Formula  Symmetry  System  Functional  Remark  Result
LiBa$_{2}$ReN$_{4}$  P2$_{1}$/m  small hole polaron  DFT (r2SCAN)  -  trapping energy E$_{trap}$ 0.25 eV; E$_{t}$ − E$_{v}$ 0.61 eV; lattice distortion energy 0.36 eV
Si  -  small electron polaron  DFT (r2SCAN)  no self-trapped carrier was found  trapping energy E$_{trap}$ 0.00 eV
CaB$_{5}$O$_{8}$(OH)·H$_{2}$O  P2$_{1}$/c  small hole polaron  r2SCAN+rVV10  -  trapping energy E$_{trap}$ 1.31 eV; E$_{t}$ − E$_{v}$ 3.90 eV; lattice distortion energy 2.59 eV; hopping activation energy E$_{a}$ 1.22 eV
BaCa$_{5}$Te$_{6}$  C2/m  small electron polaron  r2SCAN+rVV10  no self-trapped carrier was found  trapping energy E$_{trap}$ 0.00 eV